Computed values

## CuRhFe (P4/nmm)
r2SCAN results
nearest neighbours (Cu–Cu): 2.44 Å
nearest neighbours (Fe–Rh): 2.53 Å

## RuBi2PbO8 (P2/m)
r2SCAN results
nearest neighbours (Ru–O): 1.77 Å
nearest neighbours (Bi–O): 2.16 Å
nearest neighbours (Pb–O): 2.20 Å

## C13H11ClO3S (P-1)
r2SCAN+rVV10 results
nearest neighbours (C–H): 1.08 Å
nearest neighbours (C–C): 1.38 Å
nearest neighbours (C–O): 1.39 Å
nearest neighbours (O–S): 1.43 Å
nearest neighbours (C–Cl): 1.73 Å

## K3VO2S2 (P21/c)
r2SCAN results
nearest neighbours (V–O): 1.66 Å
nearest neighbours (V–S): 2.22 Å
nearest neighbours (K–O): 2.65 Å

## C8H14O4 (P21/c)
r2SCAN+rVV10 results
nearest neighbours (H–O): 1.02 Å
nearest neighbours (C–H): 1.09 Å
nearest neighbours (C–O): 1.23 Å

## CuGaGeS4 (I-4)
r2SCAN results
nearest neighbours (Ge–S): 2.24 Å
nearest neighbours (Ga–S): 2.29 Å
nearest neighbours (Cu–S): 2.30 Å

## LaIrSbO6 (P312)
r2SCAN results
nearest neighbours (Sb–O): 2.00 Å
nearest neighbours (Ir–O): 2.01 Å
nearest neighbours (La–O): 2.45 Å

## In4Sr (Cmcm)
r2SCAN results
nearest neighbours (In–In): 2.98 Å
nearest neighbours (Sr–In): 3.42 Å

## Tm3Pt (Pnma)
r2SCAN results
nearest neighbours (Tm–Pt): 2.74 Å

## Y2Mg2Fe (I4/mmm)
r2SCAN results
nearest neighbours (Y–Fe): 2.99 Å
nearest neighbours (Mg–Mg): 3.09 Å

## CS2 (Cmce)
r2SCAN+rVV10 results
nearest neighbours (C–S): 1.55 Å

## Ni6Cu2N (Fm-3m)
r2SCAN results
nearest neighbours (Ni–N): 1.84 Å
nearest neighbours (Ni–Cu): 2.54 Å

## Rh5Co (P4/mmm)
r2SCAN results
nearest neighbours (Co–Rh): 2.58 Å
nearest neighbours (Rh–Rh): 2.68 Å

## Sn3ZnRh4La2 (P-4m2)
r2SCAN results
nearest neighbours (Rh–Sn): 2.60 Å
nearest neighbours (Rh–Zn): 2.61 Å
nearest neighbours (La–Rh): 3.39 Å

## Ni2BaSb2 (C2/m)
r2SCAN results
nearest neighbours (Ni–Sb): 2.50 Å
nearest neighbours (Ba–Ni): 3.34 Å

## SrBaNCl (R-3m)
r2SCAN+rVV10 results
nearest neighbours (Sr–N): 2.64 Å
nearest neighbours (Ba–N): 2.74 Å
nearest neighbours (Sr–Cl): 3.12 Å
nearest neighbours (Ba–Cl): 3.29 Å

## IrK5O6 (C2/m)
r2SCAN results
nearest neighbours (Ir–O): 1.90 Å
nearest neighbours (K–O): 2.59 Å

## Sn2MgLa6S14 (P3)
r2SCAN results
nearest neighbours (Sn–S): 2.35 Å
nearest neighbours (Mg–S): 2.63 Å
nearest neighbours (La–S): 2.85 Å

## InCe2Rb3Se6 (C2/m)
r2SCAN+rVV10 results
nearest neighbours (In–Se): 2.84 Å
nearest neighbours (Ce–Se): 2.99 Å
nearest neighbours (Rb–Se): 3.39 Å

## AgHgBF6 (P1)
r2SCAN+rVV10 results
nearest neighbours (B–F): 1.39 Å
nearest neighbours (Hg–F): 1.98 Å
nearest neighbours (Ag–F): 2.32 Å

## IrCsHF6 (P1)
r2SCAN results
nearest neighbours (H–F): 1.06 Å
nearest neighbours (Ir–F): 1.88 Å
nearest neighbours (Cs–F): 2.99 Å

## NaErPO4F (C2/m)
r2SCAN results
nearest neighbours (P–O): 1.53 Å
nearest neighbours (Er–F): 2.23 Å
nearest neighbours (Na–F): 2.42 Å

## paulmooreite (Pb2As2O5)
r2SCAN results
nearest neighbours (As–O): 1.74 Å
nearest neighbours (Pb–O): 2.29 Å

## Mg2CaBaSi2 (P-3m1)
r2SCAN results
nearest neighbours (Mg–Si): 2.73 Å
nearest neighbours (Ca–Mg): 3.07 Å
nearest neighbours (Ba–Si): 3.59 Å